Calculated properties

ZrNb3WN5 (Imm2)
functional: DFT (PBEsol)
unit cell volume (Z = 2): 213.5 Å³

Y₄AuAsSe₂ (P2/m)
functional: DFT (PBEsol)
unit cell volume (8 atoms): 190.1 Å³

HfNbC₂ (P4/mmm)
functional: DFT (PBEsol)
unit cell volume: 46.22 Å³
number of atoms in the cell: 4

Ba5Bi2OSe (P4/mmm)
functional: r2SCAN meta-GGA
unit cell volume: 343.2 Å³
number of formula units Z: 1

Fr2PtI6 (Fm-3m)
functional: r2SCAN+rVV10
unit cell volume (Z = 4): 1494 Å³

LiHo₃GeS₇ (P6₃)
functional: r2SCAN meta-GGA
unit cell volume (24 atoms): 481.9 Å³

BaBiBS₄ (C2/m)
functional: r2SCAN meta-GGA
unit cell volume (Z = 4): 716.0 Å³

AlAsSe (P2₁/m)
functional: rev-vdW-DF2
unit cell volume: 158.5 Å³
number of atoms in the cell: 6
volume per atom: 26.42 Å³

SrIn₂Ga (P4/nmm)
functional: r2SCAN meta-GGA
unit cell volume: 221.0 Å³
number of formula units Z: 2
volume per atom: 27.62 Å³

Ga₂InPAs₂ (Imm2)
functional: GFN1-xTB (tight binding)
unit cell volume (Z = 2): 287.8 Å³
volume per atom: 23.98 Å³

Re₂MoS₄Se₂ (P6̄m2)
functional: r2SCAN+D3(BJ)
remark: doubtful
unit cell volume (9 atoms): 175.8 Å³

Na2TlInI4 (P2/m)
functional: MACE-MPA-0 (machine-learned potential)
unit cell volume (Z = 1): 317.8 Å³

Sn2AsTe (R3m)
functional: PET-MAD-S 1.6 (machine-learned potential)
unit cell volume (hexagonal axes, 12 atoms): 351.8 Å³

NbWS₃Se (Cm)
functional: r2SCAN+D3(BJ)
unit cell volume (Z = 4): 465.7 Å³

CaMg₃Bi₂N₆ (P1)
functional: DFT (PBEsol)
unit cell volume: 183.2 Å³
number of formula units Z: 1

Gd3Ni2 (Pnma)
functional: DFT (PBE)
unit cell volume: 491.4 Å³
number of atoms in the cell: 20